crystal  space group  method  result
Pb4SnSe3Te2  I4mm  r²SCAN  cell volume (Z = 2) 630.5 Å³
PtNi3PbSi  P3m1  TPSS  cell volume (Z = 2) 171.0 Å³
MgSnI4  C2/m  r2SCAN+rVV10  cell volume 454.1 Å³; number of atoms in the cell 12; volume per atom 37.84 Å³
Na2MnGeO4  Pc  r2SCAN+U  cell volume 221.8 Å³; number of formula units Z 2; volume per atom 13.86 Å³